[r2SCAN] K2NaIrH6 (Fm-3m, No. 225): unit-cell volume (Z = 4) = 515.9 Å³
[PBEsol+U] In2Ti2O7 (C2/m, No. 12): unit cell volume = 308.3 Å³, number of atoms in the cell = 22
[rVV10] Pb2ZnBr6 (I4/mmm): conventional cell volume = 526.8 Å³, number of formula units Z = 2, volume per atom = 29.27 Å³
[PBE] Pt8SiGe3 (P-6m2, No. 187): unit cell volume (12 atoms) = 190.5 Å³
[r2SCAN] Ag2O3 (Fdd2, No. 43): volume of the unit cell (Z = 8) = 499.6 Å³
[r2SCAN] DyTiO3Cl (C2/m): unit cell volume = 356.4 Å³, number of formula units Z = 4
[r2SCAN] Mg2PBr (R-3m, No. 166): unit cell volume (hexagonal axes, Z = 6) = 556.6 Å³
[HSE06] SnSi8C (Cm, No. 8): volume of the conventional unit cell (Z = 2) = 379.5 Å³